Computed values

crystal; space group; system; functional; electronic density of states near the Fermi level (within about 0.4 eV) [states/eV per atom]; strain-induced change in total energy [meV per atom]; uniaxial stress (tension positive) [GPa]
9R-BaRuO3; R-3m; +0.8% uniaxial strain along [0001]; PBEsol; 0.587; 0.559; 1.711